Calculated properties

| crystal | space group | case | theory | remark | result |
|---|---|---|---|---|---|
| ZrWMo2S8 | P3m1 | In substituting for Mo (site 2 of 2), 1 in 8 | r²SCAN+rVV10 | - | density of states within about 0.4 eV of the Fermi energy 0.245 states/eV per atom |
| ZnRh4Ge2 | P4/mmm, No. 123 | Li(Zn) center, 1 of 4 replaced | r2SCAN | - | density of states within about 0.4 eV of the Fermi energy 0.365 states/eV per atom |
| Zn2Ga2Al3 | P-1 | neutral Al vacancy (next to 6 Al, 3 Ga and 3 Zn), 28-atom cell | r2SCAN | - | density of states within about 0.4 eV of the Fermi energy 0.352 states/eV per atom |
| VZr2Hf3N6 | P3m1, No. 156 | (0001) plane strained biaxially by -1% | HSE06 | - | density of states within about 0.4 eV of the Fermi energy 0.275 states/eV per atom; ΔE vs. the undeformed cell 4.482 meV/atom; half-trace of the in-plane stress tensor (compression negative) -6.664 GPa |
| Ir5Sr2Ge4 | Fmmm, No. 69 | v(Ir)^{×} center (site 2 of 3), calculated in a cell of 33 atoms | LDA | - | density of states within about 0.4 eV of the Fermi energy 0.405 states/eV per atom |
| Zr3NbAl2C2 | P-3m1 | - | AM05 | - | density of states within about 0.4 eV of the Fermi energy 0.423 states/eV per atom |
| SnTi3Se3Te5 | P3m1, No. 156 | - | HSE06 | - | density of states within about 0.4 eV of the Fermi energy 0.233 states/eV per atom |
| ZnFe4Ta | F-43m, No. 216 | Sc(Ta) center, 1 of 4 replaced | PBEsol | - | density of states within about 0.4 eV of the Fermi energy 0.778 states/eV per atom; degree of spin polarisation around EF -5.73 %; total magnetic moment per cell 22.41 μB; largest local spin magnetic moment μ_spin 1.559 μB |
| MgZr2Al | P4/mmm | neutral Al vacancy, 36-atom cell | HSE12s | - | density of states within about 0.4 eV of the Fermi energy 0.735 states/eV per atom |
| AlSnCu | Ima2 | - | optB86b-vdW | - | density of states within about 0.4 eV of the Fermi energy 0.343 states/eV per atom; ΔH_mix relative to Al2Cu (I4/mcm) and Sn2Cu (I4/mcm) 59.33 meV/atom |
| ordered Sn0.5Si2Ge1.5C | Cm, No. 8 | Bi(Si) center (next to 2 C), 1 of 12 replaced | optB88-vdW | - | density of states within about 0.4 eV of the Fermi energy 0.168 states/eV per atom |
| Ga2MgCa5 | Fmmm, No. 69 | - | PBEsol | - | density of states within about 0.4 eV of the Fermi energy 0.897 states/eV per atom |
| Hg6Se5Te | P-3m1, No. 164 | at the lattice parameters of Sn6Se5Te | vdW-DF-C09 | doubtful | density of states within about 0.4 eV of the Fermi energy 0.450 states/eV per atom |
| Sn3NbSe7Te | P3m1, No. 156 | - | LDA | - | density of states within about 0.4 eV of the Fermi energy 0.592 states/eV per atom |
| SrPdGe3 | I4mm | - | r2SCAN | - | density of states within about 0.4 eV of the Fermi energy 0.319 states/eV per atom |
| AlScGe | P4/nmm, No. 129 | Sc(i)^{×} center, calculated in a cell of 24 atoms | PBEsol | - | density of states within about 0.4 eV of the Fermi energy 0.537 states/eV per atom |
| anti-CdI2-type Ti2O | P-3m1, No. 164 | - | r²SCAN+D3(BJ) | - | density of states within about 0.4 eV of the Fermi energy 0.347 states/eV per atom |
| Pd2La3Si2N3 | I4/mmm, No. 139 | Ga(Si) center, 1 of 10 replaced | PBEsol | - | density of states within about 0.4 eV of the Fermi energy 0.334 states/eV per atom |
| Sc4PSeS2 | Imma | Imma order with 62% unlike pairs | PBEsol | - | density of states within about 0.4 eV of the Fermi energy 0.450 states/eV per atom; ΔE vs. P2/m order 16.65 meV/atom |
| HfMoZrCN2 | Cmcm | - | optB86b-vdW | - | density of states within about 0.4 eV of the Fermi energy 0.544 states/eV per atom |
| Sc8P3Te3S | R-3m, No. 166 | - | HSE06 | - | density of states within about 0.4 eV of the Fermi energy 0.383 states/eV per atom |
| K2NiF4-type CrSr2O4 | - | - | PBEsol | - | density of states within about 0.4 eV of the Fermi energy 0.341 states/eV per atom; degree of spin polarisation around EF 89.64 %; largest local spin magnetic moment μ_spin 1.584 μB |
| ScBaO3 | Pm-3m, No. 221 | - | LDA | - | density of states within about 0.4 eV of the Fermi energy 0.997 states/eV per atom |
| PbCd2Sn2SeTe4 | Cmmm, No. 65 | - | TPSS | - | density of states within about 0.4 eV of the Fermi energy 0.164 states/eV per atom |
| Pt2Ni3CuAl6 | Amm2 | Au substituting for Pt (next to 8 Al, 1 Cu, 1 Ni and 4 Pt), 1 in 4 | HSE06 | - | density of states within about 0.4 eV of the Fermi energy 0.229 states/eV per atom |
| TiNiAl2 | P3m1 | - | HSE06 | - | density of states within about 0.4 eV of the Fermi energy 0.360 states/eV per atom |
| AsSe | Cmc21 | at 4.5 GPa | r²SCAN+D3(BJ) | - | density of states within about 0.4 eV of the Fermi energy 0.327 states/eV per atom |
| alpha-Ti3C2Si | - | shear strain of +2.25% between the [11-20] and [0001] directions | rSCAN | - | density of states within about 0.4 eV of the Fermi energy 0.301 states/eV per atom |
| SiNiGe | Pnma, No. 62 | - | PBEsol | - | density of states within about 0.4 eV of the Fermi energy 0.336 states/eV per atom |
| Sb3InTe6 | R-3m | R-3m order with 17% unlike pairs | r²SCAN+D3(BJ) | - | density of states within about 0.4 eV of the Fermi energy 0.156 states/eV per atom; ΔE vs. R3m order 1.362 meV/atom |
| SnCu2Te3 | Cm, No. 8 | Ir(Sn) center, 1 of 5 replaced | PBEsol | - | density of states within about 0.4 eV of the Fermi energy 0.306 states/eV per atom |
| Pd4YCaSi2P2 | P4mm, No. 99 | (1+1) SL | r2SCAN | doubtful: the k-mesh, or the interpolation on it, may be too coarse | density of states within about 0.4 eV of the Fermi energy 0.397 states/eV per atom |